Calculated properties

ordered In0.5Ga0.5Te (I222, orthorhombic)
functional: DFT-r2SCAN
cell volume V (16 atoms): 496.4 Å³

Ag2CdGeO4 (I-4)
functional: PET-MAD-S 1.6 (machine-learned potential)
unit cell volume (Z = 2): 240.2 Å³

ZnCd2Al2Se6 (P1, triclinic)
functional: DFT (LDA)
volume of the conventional unit cell (Z = 1): 277.3 Å³

CdScS2Cl (P2/m)
functional: DFT-r2SCAN
unit-cell volume (5 atoms): 116.6 Å³
volume per atom: 23.33 Å³

YRuZn (P-6m2, hexagonal)
functional: DFT (LDA)
cell volume (Z = 1): 54.15 Å³
volume per atom: 18.05 Å³

Al(OH)2F·2H2O (Imm2, orthorhombic)
functional: r²SCAN+rVV10
cell volume V (24 atoms): 178.8 Å³
volume per atom: 7.450 Å³

CaNiAl9 (P6_3/mmc, hexagonal)
functional: DFT-r2SCAN
volume of the unit cell: 385.4 Å³
number of formula units Z: 2

SrAcFeReO6 (P4/mmm, tetragonal)
functional: r²SCAN+U
unit cell volume (20 atoms): 255.2 Å³

MgCdZn4Se6 (P3m1, trigonal)
functional: DFT-PBEsol
unit-cell volume: 287.6 Å³
number of formula units Z: 1

Mo6RuNi (Pm-3, cubic)
functional: DFT-PBEsol
cell volume V: 116.6 Å³
number of formula units Z: 1

CsHg2GaTe4 (I222, orthorhombic)
functional: DFT-PBEsol
unit-cell volume: 595.8 Å³
number of formula units Z: 2

inverse spinel Zn2SnO4 (P4_122, tetragonal)
functional: DFT-r2SCAN
volume of the unit cell (28 atoms): 325.1 Å³

PbOsF6 (R-3, rhombohedral)
functional: DFT-PBEsol
unit cell volume (hexagonal axes, Z = 3): 405.0 Å³

SrZrTeO6 (P-31c, trigonal)
functional: DFT-r2SCAN
volume of the conventional unit cell: 267.3 Å³
number of formula units Z: 2
volume per atom: 14.85 Å³

NiAgSn6 (R-3, rhombohedral)
functional: DFT-r2SCAN
cell volume V (hexagonal axes): 580.6 Å³
number of formula units Z: 3

Be49C17N10 (Cm, monoclinic)
functional: DFT-r2SCAN
unit-cell volume (152 atoms): 1028 Å³

BaBF5 (Pmn2_1, orthorhombic)
functional: DFT-HSE06
unit cell volume (14 atoms): 194.3 Å³

CoNiAl2 (P4/mmm, tetragonal)
functional: EAM (force field)
unit-cell volume: 52.75 Å³
number of atoms in the cell: 4

Ag4Cu (P4/mmm)
functional: DFT-r2SCAN
unit cell volume (Z = 2): 161.2 Å³
volume per atom: 16.12 Å³

SnWO5 (Pmc21)
functional: DFT-PBEsol
unit cell volume (14 atoms): 223.9 Å³
volume per atom: 15.99 Å³

CsKGa2Pb2 (P4mm, tetragonal)
functional: DFT-PBEsol
conventional cell volume: 203.4 Å³
number of formula units Z: 1

Ru2CoAl4 (P4/mmm, tetragonal)
functional: rev-vdW-DF2
cell volume V: 99.49 Å³
number of atoms in the cell: 7
volume per atom: 14.21 Å³

Zr4N (Pm-3m, cubic)
functional: DFT-PBEsol
unit-cell volume: 91.68 Å³
number of formula units Z: 1
volume per atom: 18.34 Å³

calcite-type LuBO3
functional: r²SCAN+rVV10
unit cell volume (hexagonal axes): 334.8 Å³
number of atoms in the cell: 30